Ag3ScGeO5 [P21/c] | r2SCAN meta-GGA | net magnetization: 0.00 μ_B/atom
Al₃Ca₆N₁₈Si₈ [P1, #1] | r2SCAN meta-GGA | net magnetization: 0.03 μ_B/atom
SiTe [Cmc2₁, #36] | vdW-DF-cx | net magnetization: 0.00 μ_B/atom
Co₄Sc₂TiZr [P4/mmm, #123], +3.6% biaxial (100) strain at constant perpendicular cell length | BEEF-vdW | net magnetization: 0.28 μ_B/atom
Ti2Nb2V3Zn5 [P-6m2] | GGA-PBEsol | net magnetization: 0.00 μ_B/atom
K3RuO3 [Cmcm] | r2SCAN meta-GGA | net magnetization: 0.00 μ_B/atom
CsRb2CoO4 [I-4m2] | PBE0 | net magnetization: 0.50 μ_B/atom
CrNi₁₂Zn₃ [P4/mmm, #123] | r2SCAN meta-GGA | net magnetization: 0.16 μ_B/atom
ClCrS [P3m1, #156] | rev-vdW-DF2+SOC | net magnetization: 1.00 μ_B/atom
F₆TiY [Fm3̄m, #225], ε_biax = +1% in the (110) plane | GGA-PBEsol | net magnetization: 0.12 μ_B/atom
PrFe4P12 [Im-3] | OFR2 (remark: 4f moments left out) | net magnetization: 0.00 μ_B/atom
Ba2SrRe2O8 [R-3m] | GGA-PBEsol (remark: not the ground state) | net magnetization: 0.31 μ_B/atom
MoNbO₂ [Pmn2₁, #31] | r2SCAN meta-GGA (remark: the magnetic order is undecided) | net magnetization: 0.18 μ_B/atom
I₃OW [P4₂/mnm, #136] | r2SCAN+U+rVV10 | net magnetization: 0.00 μ_B/atom
AlNaTe₂ [I4/mcm, #140] | B3LYP | net magnetization: 0.00 μ_B/atom
CoRhW₂ [P4/mmm, #123] | r2SCAN meta-GGA | net magnetization: 0.00 μ_B/atom